We ran HSE06 with spin-orbit coupling on cesium lead trifluoride (space group #38) and found that its Rashba-like share of the spin pattern at the top of the valence band (HSE06 hybrid functional) is 100 %.